First-principles data

Within HSE, rhombohedral NaEuS2 (#166) is found to have a total spin moment per formula unit of 6.0 μB. rutile manganese(II) fluoride (#136) was studied in AM05 (remark: in its own antiferromagnetic order), where its total magnetic moment per formula unit equals 0.00 μB. Within optB86b-vdW, CuSnF6 (P-1) (remark: the magnetic order is undecided) is found to have a magnetic moment per formula unit of 1.00 μB. orthorhombic InAlCl4 (#19) was studied in r²SCAN, where its total magnetization equals 0.00 μB per formula unit. Within GGA-PBE, BaSrPt (F-43m) is found to have a magnetic moment of 0.00 μB per formula unit. Within HSE06+D3, trigonal zirconium disulfide (#164) is found to have a total spin moment of 0.00 μB/formula unit. Ta6Mn7 (R-3m) was studied in r²SCAN, where its total magnetic moment equals 0.00 μB/formula unit. monoclinic RuFe3N (#5) was studied in GGA-PBE (remark: another spin order may be lower), where its magnetic moment equals 6.64 μB per formula unit. cubic SrCa3Sn2 (#224) was studied in r²SCAN, where its net moment per formula unit equals 0.00 μB. tetragonal LiBeP (#129) was studied in GGA-PBE, where its magnetic moment per formula unit equals 0.00 μB. monoclinic K3Y2PuO6 (#12) was studied in r²SCAN, where its net magnetic moment equals 0.00 μB/formula unit. Within r²SCAN, tetragonal Y4CoSi2 (#139) is found to have a total spin moment of 0.00 μB/formula unit.